Si6Ge5Sn (space group Cm) by GFN1-xTB (tight binding) -> conventional cell volume (24 atoms) 566.9 Å³
PdAu6Ga (space group I4/mmm) by PET-OMat-S (machine-learned potential) -> unit cell volume 277.6 Å³, number of atoms in the cell 16